Computed values

Calculations on SrFeBi2O6 (R3) (spins 120° spiral) with AM05 yield a largest spin moment on one atom of 3.524 μB and an energy relative to the parallel start of 5.390 meV per Fe atom.